DFT results

CsCaSb [P4/nmm] by r2SCAN+rVV10 => unit-cell volume (Z = 2) 255.7 Å³, volume per atom 42.61 Å³
Sr<sub>2</sub>TiOsS<sub>6</sub> [I4/m, #87] by MACE-MPA-0 (machine-learned potential) => unit-cell volume (Z = 2) 419.3 Å³
SnGe<sub>4</sub>SeTe<sub>4</sub> [R3m, #160] by PBEsol => unit-cell volume (hexagonal axes) 789.3 Å³, number of formula units Z 3, volume per atom 26.31 Å³
Ti<sub>3</sub>RhPt<sub>2</sub> [P4/mmm, #123] by vdW-DF3-opt1 => unit-cell volume 89.46 Å³, number of formula units Z 1
Cs<sub>3</sub>RbSe<sub>2</sub> [P-4m2, #115] by optB88-vdW => unit-cell volume 285.4 Å³, number of formula units Z 1
CsNS [Amm2, #38] by r²SCAN => unit-cell volume 156.4 Å³, number of atoms in the cell 6
Cd<sub>2</sub>Cu<sub>2</sub>SiGe [P-6m2, #187] by HSE06 => unit-cell volume 104.8 Å³, number of formula units Z 1
Ge3S2Se [Immm] by optB88-vdW => unit-cell volume 263.6 Å³, number of atoms in the cell 12
bcc arsenic by r2SCAN+D3(BJ) => unit-cell volume (2 atoms) 36.54 Å³
CuCr3O8 [C2/m] by r2SCAN+U => unit-cell volume (Z = 2) 286.3 Å³, volume per atom 11.93 Å³
ScPt6Ga [P4/mmm] by SCAN+rVV10 => unit-cell volume 118.0 Å³, number of atoms in the cell 8
MgZnSn2O6 [R3] by PBEsol => unit-cell volume (hexagonal axes) 347.7 Å³, number of formula units Z 3
Li<sub>2</sub>TiAs<sub>2</sub> [P-3m1, #164] by r2SCAN+rVV10 => unit-cell volume (5 atoms) 84.55 Å³
Al<sub>5</sub>As<sub>4</sub>Sb [I-4, #82] by r²SCAN => unit-cell volume 481.5 Å³, number of formula units Z 2
Pt<sub>5</sub>NiSnSi<sub>2</sub> [I-4m2, #119] by PET-OMat-S (machine-learned potential) => unit-cell volume 300.1 Å³, number of formula units Z 2
Ga2AlAs3 [P3m1] by PBEsol => unit-cell volume 136.3 Å³, number of atoms in the cell 6